Simulation summary

Formula & Space group & Theory & Result \\
\hline
GaCa$_{2}$SrN & P4/mmm & r²SCAN+rVV10 & interband imaginary permittivity ε″ at 3 eV 7.3; interband imaginary permittivity ε″ at 5 eV 3.4 \\
Pt$_{3}$Sr$_{7}$ & Pnma & r²SCAN & width of the hyperbolic region 0.00 eV; average imaginary part of the interband relative permittivity (800–2500 nm) 28 \\